Q: What does PET-MAD-S 1.6 (machine-learned potential) give for RuPb₂ in P4₂/mnm?
A: The conventional cell volume is 157.6 Å³ and the number of atoms in the cell is 6.

Q: What does PBE+D3(BJ) give for HfNb₃S₈ in P2/m?
A: The conventional cell volume (Z = 1) is 227.4 Å³.

Task: estimate the DFT (r2SCAN) result for Nb4AuC2S in P-6m2.
Answer: conventional cell volume (Z = 1) 115.0 Å³

Q: What does DFT (PBEsol) give for Ta₂WTiC₄ in Cmmm?
A: The conventional cell volume (16 atoms) is 168.1 Å³.

Q: What does DFT (PBE) give for U₄As₃ in I-43d?
A: The conventional cell volume is 626.9 Å³ and the number of formula units Z is 4.

Q: What does GFN1-xTB (tight binding) give for TiSi4C5 in P3m1?
A: The conventional cell volume (Z = 1) is 112.9 Å³.

Q: What does DFT (r2SCAN) give for Ti in P6/mmm?
A: The conventional cell volume is 51.45 Å³ and the number of atoms in the cell is 3.

Q: What does DFT (r2SCAN) give for Gd₂Au in Pnma?
A: The conventional cell volume (Z = 4) is 324.7 Å³.

Task: estimate the DFT (r2SCAN) result for Sr₂P₂S₆ in P2₁/c.
Answer: conventional cell volume 484.6 Å³ and number of atoms in the cell 20

Task: estimate the DFT (r2SCAN) result for IrB in P-6m2.
Answer: conventional cell volume (2 atoms) 21.51 Å³

Q: What does r²SCAN+rVV10 give for TiNbZr₄Zn₆ in I4/mmm?
A: The conventional cell volume is 414.1 Å³ and the number of atoms in the cell is 24.

Task: estimate the DFT (r2SCAN) result for AlS₄ in I4₁/amd.
Answer: conventional cell volume (20 atoms) 501.8 Å³

Q: What does r²SCAN+rVV10 give for TiAs₂O₅ in Cc?
A: The conventional cell volume is 568.0 Å³ and the number of atoms in the cell is 32.

Q: What does DFT (PBEsol) give for Mn₃NiSn₈ in P422 (remark: not the ground state)?
A: The conventional cell volume is 223.5 Å³ and the number of formula units Z is 1.

Task: estimate the PET-MAD-S 1.6 (machine-learned potential) result for Rb₂I₂Br₃Cl in R3m.
Answer: conventional cell volume (hexagonal axes) 891.8 Å³, number of formula units Z 3 and volume per atom 37.16 Å³

Q: What does DFT (PBEsol) give for Cu3TlS6 in Cmmm?
A: The conventional cell volume (20 atoms) is 363.4 Å³.